Calculated properties

[HSE06] lutetium sesquiselenide [R-3c, no. 167]: wavenumber of the lowest-lying optical phonon at the Brillouin zone centre (negative if imaginary) = 57.67 1/cm
[r2SCAN+rVV10] Be3CdS4 [I-42m, no. 121]: crystallographic density Dx = 3.35 g/cm³, decomposition energy ΔEd (compound minus competing phases) = 65 meV atom⁻¹, cohesive energy Ec = 4.22 eV per atom
[r2SCAN+rVV10] C19H16N2OS [P1, no. 1]: formation energy relative to the convex hull = 185 meV atom⁻¹, cohesive energy Ec = 5.17 eV per atom, crystallographic density Dx = 1.42 g/cm³
[r²SCAN] InPtSn [F-43m, no. 216]: ε′(633 nm) = -1.1, Im(ε) at 633 nm = 12